With linear response in r2SCAN, we obtain for TaNb6Al in I4/mmm an EPC constant λ of 0.99.